Computed values

With r²SCAN+D3(BJ), we obtain for Se (space group P3221) a unit cell volume (9 atoms) of 256.2 Å³.
Calculations on orthorhombic Bi3Sr2 (space group Immm, #71) with r²SCAN+rVV10 yield a unit cell volume of 350.4 Å³ and a number of formula units Z of 2.
With MACE-MPA-0 (machine-learned potential), we obtain for CdHg2Se3 (space group P3m1) a unit cell volume of 185.1 Å³ and a number of formula units Z of 1.
With r²SCAN, we obtain for orthorhombic Au2Ca5Pt (space group Pbam, #55) a unit cell volume (Z = 2) of 438.4 Å³.
Calculations on Ca4AlSi3 (space group Pmm2) with r²SCAN yield a unit cell volume of 199.0 Å³ and a number of formula units Z of 1.
Calculations on orthorhombic AlBNSb (space group Pmm2, #25) with LDA yield a unit cell volume (4 atoms) of 56.39 Å³.
Calculations on beta-Ga2O3 (space group C2/m) with r²SCAN yield a unit cell volume (20 atoms) of 211.9 Å³ and a volume per atom of 10.59 Å³.
With GGA-PBEsol, we obtain for hexagonal Co3Ge2SiTi3 (space group P-6, #174) a unit cell volume (9 atoms) of 117.4 Å³.
With PET-OMat-S (machine-learned potential), we obtain for half-Heusler TiIrAs (space group F-43m) a unit cell volume of 210.8 Å³ and a number of atoms in the cell of 12.
Calculations on monoclinic phosphenic fluoride (PO2F) (space group P21, #4) with r²SCAN+rVV10 yield a unit cell volume (Z = 2) of 98.24 Å³ and a volume per atom of 12.28 Å³.
With GGA-PBEsol, we obtain for rhombohedral iridium (Ir) (space group R-3m, #166) a unit cell volume (hexagonal axes) of 127.1 Å³ and a number of atoms in the cell of 9.
Calculations on rhombohedral calcium metagermanate (CaGeO3) (space group R-3c, #167) with r²SCAN yield a unit cell volume (hexagonal axes, 30 atoms) of 310.8 Å³.
Calculations on monoclinic BaGe2O4 (space group P21/c, #14) with r²SCAN yield a unit cell volume (Z = 4) of 519.7 Å³.
With GGA-PBEsol, we obtain for tetragonal AgAlNiTi (space group P4mm, #99) a unit cell volume (4 atoms) of 57.11 Å³ and a volume per atom of 14.28 Å³.
With GGA-PBEsol, we obtain for Cr3B4 (space group Immm) a unit cell volume (Z = 2) of 109.1 Å³.
With MS-B86bl, we obtain for tetragonal SiTa8 (space group I4/mmm, #139) a unit cell volume (Z = 2) of 311.5 Å³.
Calculations on monoclinic B4Fe3Os (space group Pm, #6) with PET-OMat-S (machine-learned potential) yield a unit cell volume (Z = 1) of 69.00 Å³ and a volume per atom of 8.625 Å³.
Calculations on tetragonal BaN2Si (space group I-42d, #122) with r²SCAN yield a unit cell volume (16 atoms) of 230.8 Å³.
Calculations on tetragonal C2KS2 (space group I4/mmm, #139) with r²SCAN yield a unit cell volume of 492.8 Å³ and a number of atoms in the cell of 20.
Calculations on rhombohedral FTeY (space group R-3m, #166) with r²SCAN yield a unit cell volume (hexagonal axes) of 440.5 Å³ and a number of formula units Z of 6.
Calculations on rhombohedral Ba15O48SnTi12Zr4 (space group R3m, #160) with HSE yield a unit cell volume (hexagonal axes) of 3214 Å³ and a number of atoms in the cell of 240.
Calculations on hexagonal Cu3NiSi4Y4 (space group P-6m2, #187) with GGA-PBEsol yield a unit cell volume (Z = 1) of 215.0 Å³.
Calculations on rhombohedral Cd5S2SeTe2 (space group R-3m, #166) with r²SCAN yield a unit cell volume (hexagonal axes, 30 atoms) of 718.7 Å³.
With GGA-PBEsol, we obtain for SiSn (space group P63/mmc) a unit cell volume of 87.49 Å³, a number of formula units Z of 2 and a volume per atom of 21.87 Å³.
With r²SCAN+D3(BJ)-ATM, we obtain for monoclinic Bi2MgO4 (space group C2/m, #12) a unit cell volume (14 atoms) of 206.9 Å³.
Calculations on PtPdAgGa (space group P4mm) with HSE yield a unit cell volume of 61.53 Å³ and a number of formula units Z of 1.
Calculations on orthorhombic ClCr2S2 (space group Pnma, #62) with r²SCAN yield a unit cell volume of 381.0 Å³, a number of atoms in the cell of 20 and a volume per atom of 19.05 Å³.
With r²SCAN+rVV10, we obtain for Hg2HfCl6 (space group I-4) a unit cell volume (Z = 2) of 566.5 Å³.
With CAM-B3LYP, we obtain for K3In2Br5 (space group I4/mmm) a unit cell volume of 758.5 Å³ and a number of atoms in the cell of 20.
Calculations on ZrTi2O (space group Cmmm) with r²SCAN yield a unit cell volume (8 atoms) of 118.4 Å³.
Calculations on triclinic C16H22Br6F2N2Si (space group P-1, #2) with BEEF-vdW yield a unit cell volume (49 atoms) of 645.5 Å³.
With rev-vdW-DF2, we obtain for orthorhombic AlB5P6 (space group Amm2, #38) a unit cell volume of 411.8 Å³, a number of atoms in the cell of 24 and a volume per atom of 17.16 Å³.